{"compound": "cubic Sr2Ge", "space_group": "Fm-3m", "method": "DFT (r2SCAN)", "entropy of lattice vibrations at 50 K [J/(mol K)]": 21.3, "entropy of lattice vibrations at 100 K [J/(mol K)]": 57.0, "entropy of lattice vibrations at 200 K [J/(mol K)]": 103.8, "entropy of lattice vibrations at 298 K [J/(mol K)]": 132.6, "entropy of lattice vibrations at 600 K [J/(mol K)]": 184.5, "entropy of lattice vibrations at 1000 K [J/(mol K)]": 222.6}